Calculated properties

Ti3Co (space group Cmcm); DFT-r2SCAN; cell volume V (16 atoms) 245.6 Å³